{"compound": "InAl2Sb3", "space_group": "Cc, #9", "system": "Si replacing Al, at (0.0, 0.42, 1.0), Wyckoff 4a", "method": "r²SCAN+rVV10 with HSE06 band edges", "ZPL energy for hole capture by the -1 charge state [eV]": 1.18, "relaxation energy for hole capture in charge state -1 [eV]": 1.09}
{"compound": "Na3SiSe4", "space_group": "P2_1/c, #14", "system": "Si monovacancy, crystallographic site 4e, x/a = 0.11, y/b = 0.22, z/c = 0.03", "method": "r²SCAN+rVV10 with HSE06 band edges", "remark": "further charges may be stable", "ZPL energy for hole capture by the -1 charge state [eV]": 1.92, "relaxation energy for hole capture in charge state -1 [eV]": 0.81, "mean phonon energy of the q → q + 1 hole-capture transition with q = -1 [meV]": 17, "lower-bound Huang-Rhys factor for capture of a hole by the defect with charge -1": 49.2, "classical nonradiative hole-trapping barrier (defect charge -1 before capture) [eV]": 0.37, "peak emission energy Eem for hole capture at charge -1 (if radiative) [eV]": 1.10}
{"compound": "W3Te2Se4", "space_group": "P-6m2, #187", "system": "Se monovacancy, Wyckoff position 2g (0, 0, 0.25)", "method": "r²SCAN+rVV10 with HSE06 band edges", "remark": "further charges may be stable", "ZPL energy for hole capture by the -1 charge state [eV]": 0.82, "relaxation energy for hole capture in charge state -1 [eV]": 0.11, "mean phonon energy of the q → q + 1 hole-capture transition with q = -1 [meV]": 17, "lower-bound Huang-Rhys factor for capture of a hole by the defect with charge -1": 6.5, "classical nonradiative hole-trapping barrier (defect charge -1 before capture) [eV]": 1.18, "peak emission energy Eem for hole capture at charge -1 (if radiative) [eV]": 0.71}